Crystal, Theory, Remark, Result
Im-3m Ta(110) on P42/mnm TiO2(100), r²SCAN+rVV10, this method failed a lab check: work of separation, interface separation energy 2.52 J m-2
P3̄1m Li₂ZrF₆(101̄0) covered by Fd3̄m Ge(111), r²SCAN+rVV10, -, interface separation energy 0.23 J m-2; minimum distance across the interface d_min 2.85 Å; interface dipole potential 0.65 eV
Ia-3 Tm2O3(110) on F-43m InP(110), r²SCAN+rVV10, -, interface separation energy 0.751 J m-2; minimum distance across the interface d_min 2.18 Å; interface dipole potential -1.62 eV
I4̄2d CuAlSe₂(103) covered by Pnnm FeP₂(010), r²SCAN+rVV10, -, interface separation energy 1.14 J m-2; minimum distance across the interface d_min 2.18 Å; interface dipole potential 0.109 eV
Pm-3m Fe4N(110) on P-43m Cu3VS4(110), r²SCAN+rVV10, this method failed a lab check: work of separation, interface separation energy 2.16 J m-2
R3̄ ZnTiO₃(101̄4) covered by F4̄3m CdS(110), r²SCAN+rVV10, -, interface separation energy 0.71 J m-2; minimum distance across the interface d_min 2.21 Å; interface dipole potential -0.26 eV
R3̄m Sr₂NI(101̄4) covered by I4/mmm TiAl₃(112), r²SCAN+rVV10, this method failed a lab check: work of separation, interface separation energy 0.88 J m-2
Fm3̄m SrO(100) covered by P4/mbm Hf₃Si₂(100), r²SCAN+rVV10, this method failed a lab check: work of separation, interface separation energy 2.00 J m-2
"R-3m AgScO2(0001) on P-4m2 AlInP2(100) [zincblende (110)], fit 3", r²SCAN+rVV10, -, interface separation energy 1.51 J m-2; minimum distance across the interface d_min 2.14 Å; interface dipole potential -1.86 eV
TiAl(101)/LiCl(110) (rock salt type), r²SCAN+rVV10, this method failed a lab check: a work of adhesion's change between two substrates, work of interfacial separation per unit area 0.90 J m-2; work of adhesion (lesser of the work of separation and twice the metal surface energy) 0.90 J m-2; contact angle θ 124 degrees
R3̄m BaSiF₆(101̄0) covered by Pm3̄m RbCaF₃(100), r²SCAN+rVV10, -, interface separation energy 0.449 J m-2; minimum distance across the interface d_min 2.22 Å; interface dipole potential -1.53 eV
P6₃/mmc C(0001) covered by C2/m Ni₃Sn₄(100), r²SCAN+rVV10, -, interface separation energy 0.67 J m-2; minimum distance across the interface d_min 2.14 Å; Φ(film) − Φ(substrate) -0.12 eV